First-principles data

r²SCAN predicts that 99Ru Mössbauer spectroscopy of strontium ruthenium antimonide (SrRu2Sb2) (I4/mmm) has a Ru Mössbauer isomer shift with respect to ruthenium metal of -0.69 mm/s, a Ru quadrupole coupling constant of -0.02 mm/s, a zz component of the Ru electric-field-gradient tensor in its principal axis system of -0.23 ×10²¹ V/m² and a (V_xx − V_yy)/V_zz at the Ru site of 0.00. r²SCAN predicts that the 99Ru Mössbauer spectrum of Ba2RuIrGa6 (Fm-3m) has a Ru Mössbauer isomer shift with respect to ruthenium metal of -0.31 mm/s and a Ru quadrupole coupling constant of 0.00 mm/s. r²SCAN gives 99Ru Mössbauer spectroscopy of Ru-1212 (Sr2EuCu2RuO8) (P4/mmm) a Ru Mössbauer isomer shift with respect to ruthenium metal of 0.02 mm/s, a Ru quadrupole coupling constant of -1.02 mm/s, a zz component of the Ru electric-field-gradient tensor in its principal axis system of -13.2 ×10²¹ V/m² and a (V_xx − V_yy)/V_zz at the Ru site of 0.00. r²SCAN predicts that 99Ru Mössbauer spectroscopy of La3Ru2Zn intermetallic (P4/mmm) has a Ru Mössbauer isomer shift with respect to ruthenium metal of -0.07 mm/s, a Ru quadrupole coupling constant of 0.05 mm/s, a zz component of the Ru electric-field-gradient tensor in its principal axis system of 0.71 ×10²¹ V/m² and a (V_xx − V_yy)/V_zz at the Ru site of 0.00. r²SCAN predicts that 99Ru Mössbauer spectroscopy of bismuth copper ruthenium oxide (Bi2CuRuO6) (P21/c) has a Ru Mössbauer isomer shift with respect to ruthenium metal of -0.11 mm/s, a Ru quadrupole coupling constant of -0.31 mm/s, a zz component of the Ru electric-field-gradient tensor in its principal axis system of -4.06 ×10²¹ V/m² and a (V_xx − V_yy)/V_zz at the Ru site of 0.10.